First-principles data

SrTiO<sub>3</sub>(100)/AlAs(100), fit 2 | r2SCAN+rVV10 | ideal work of separation: 1.82 J m⁻² | shortest nearest-neighbour distance across the interface: 1.82 Å | interfacial dipole: -1.49 eV
δ-NbN(100)/Ba<sub>3</sub>As<sub>2</sub>O<sub>8</sub>(01-12) | r2SCAN+rVV10 (remark: this method failed a lab check: work of separation) | ideal work of separation: 0.94 J m⁻²